Computed values

GFN1-xTB (tight binding) gives AlGa₂P₂As in P3m1, trigonal a second-order elastic constant C44 of 29.68 GPa, a VRH Poisson's ratio of 0.269, an empirically estimated Vickers hardness of 5.090 GPa, a longitudinal sound speed in the polycrystalline material of 5.329 km/s, a polycrystalline shear wave velocity of 2.995 km/s and a Debye characteristic temperature from elastic data of 352.3 K.

PET-OMAD-S (machine-learned potential) predicts that MoV₇ in P4/mmm, tetragonal has a second-order elastic constant C44 of 2.22 GPa and a VRH Poisson's ratio of 0.465.

MACE-MPA-0 (machine-learned potential) gives Rb2KAu3Bi2 in R-3m a second-order elastic constant C44 of 3.61 GPa, a VRH Poisson's ratio of 0.402, a longitudinal sound speed in the polycrystalline material of 1.760 km/s, a polycrystalline shear wave velocity of 0.713 km/s and a Debye characteristic temperature from elastic data of 73.57 K.

MACE-MPA-0 (machine-learned potential) predicts that Au4Ag4Ge in I4/mmm has a second-order elastic constant C44 of 30.06 GPa, a VRH Poisson's ratio of 0.411, a longitudinal sound speed in the polycrystalline material of 2.998 km/s, a polycrystalline shear wave velocity of 1.166 km/s and a Debye characteristic temperature from elastic data of 150.1 K.

SevenNet-0 (machine-learned potential) gives Ba2ZrO2Se2 in I4/mmm a second-order elastic constant C44 of 5.29 GPa, a VRH Poisson's ratio of 0.335, a longitudinal sound speed in the polycrystalline material of 3.887 km/s, a polycrystalline shear wave velocity of 1.934 km/s and a Debye characteristic temperature from elastic data of 226.5 K.

PBEsol gives InCd₂AgSe₄ in I4̄2m, tetragonal a second-order elastic constant C44 of 21.40 GPa, a VRH Poisson's ratio of 0.371, a longitudinal sound speed in the polycrystalline material of 3.567 km/s, a polycrystalline shear wave velocity of 1.613 km/s and a Debye characteristic temperature from elastic data of 179.0 K.

PET-OMAD-S (machine-learned potential) gives AuHf in P4/nmm, tetragonal a second-order elastic constant C44 of 87.61 GPa, a VRH Poisson's ratio of 0.303, a longitudinal sound speed in the polycrystalline material of 3.729 km/s, a polycrystalline shear wave velocity of 1.982 km/s and a Debye characteristic temperature from elastic data of 247.8 K.

PET-OMat-S (machine-learned potential) predicts that Ni₂Pt₂Pd₃Mn₃ in P4mm, tetragonal has a second-order elastic constant C44 of 86.96 GPa, a VRH Poisson's ratio of 0.346, a longitudinal sound speed in the polycrystalline material of 4.410 km/s, a polycrystalline shear wave velocity of 2.140 km/s and a Debye characteristic temperature from elastic data of 296.7 K.

PET-OMAD-S (machine-learned potential) predicts that PdAuSc in P4/mmm, tetragonal has a second-order elastic constant C44 of 54.65 GPa and a VRH Poisson's ratio of 0.373.

PET-OMat-S (machine-learned potential) predicts that RhSmP in I4₁md, tetragonal has a second-order elastic constant C44 of 36.22 GPa, a VRH Poisson's ratio of 0.376, a longitudinal sound speed in the polycrystalline material of 4.638 km/s, a polycrystalline shear wave velocity of 2.067 km/s and a Debye characteristic temperature from elastic data of 257.9 K.

PBEsol predicts that Mn4Se3S in P-43m (on the lattice of Mg4Se3S) has a second-order elastic constant C44 of 19.61 GPa, a maximum atom-resolved spin moment of 4.363 μB, a VRH Poisson's ratio of 0.336, a longitudinal sound speed in the polycrystalline material of 3.800 km/s, a polycrystalline shear wave velocity of 1.889 km/s and a Debye characteristic temperature from elastic data of 215.2 K.

PBEsol gives In₂Rh in Fm3̄m, cubic a second-order elastic constant C44 of 31.74 GPa, a VRH Poisson's ratio of 0.367, a longitudinal sound speed in the polycrystalline material of 4.114 km/s, a polycrystalline shear wave velocity of 1.884 km/s and a Debye characteristic temperature from elastic data of 230.2 K.

GFN1-xTB (tight binding) predicts that SnGe3Si6 in R3m has a second-order elastic constant C44 of 30.90 GPa, a VRH Poisson's ratio of 0.319, an empirically estimated Vickers hardness of 4.623 GPa, a longitudinal sound speed in the polycrystalline material of 5.682 km/s, a polycrystalline shear wave velocity of 2.932 km/s and a Debye characteristic temperature from elastic data of 341.0 K.

PET-OMAD-S (machine-learned potential) gives LaAl₂Si₂ in P4/mmm, tetragonal a second-order elastic constant C44 of 43.42 GPa, a VRH Poisson's ratio of 0.300, a longitudinal sound speed in the polycrystalline material of 5.579 km/s, a polycrystalline shear wave velocity of 2.984 km/s and a Debye characteristic temperature from elastic data of 373.7 K.

PET-OMat-S (machine-learned potential) predicts that CrLiRbO₄ in P6₃, hexagonal has a second-order elastic constant C44 of 13.25 GPa, a VRH Poisson's ratio of 0.280, a longitudinal sound speed in the polycrystalline material of 4.003 km/s, a polycrystalline shear wave velocity of 2.212 km/s and a Debye characteristic temperature from elastic data of 284.0 K.

PET-MAD-S 1.6 (machine-learned potential) predicts that SnPb₄S₄Se in R3̄m, rhombohedral has a second-order elastic constant C44 of 40.89 GPa, a VRH Poisson's ratio of 0.289, a longitudinal sound speed in the polycrystalline material of 3.541 km/s, a polycrystalline shear wave velocity of 1.928 km/s and a Debye characteristic temperature from elastic data of 213.7 K.